Computed values

Within DFT (r2SCAN), zinc-blende cadmium sulphide in F-43m is found to have a ρ of 4.73 g cm⁻³, a formation energy with respect to competing phases of -415 meV/atom and an E_coh of 2.81 eV/atom. Measurements on it find a density of 4.82 g/cm³ (cubic). Measurements on CdS (P63mc) find a cohesive energy of 538 kJ/mol, or 2.79 eV per atom (heats of formation).
tetragonal C16H20Fe4MoN4O20 in I-42m was studied in r²SCAN+rVV10, where its ρ equals 2.32 g cm⁻³.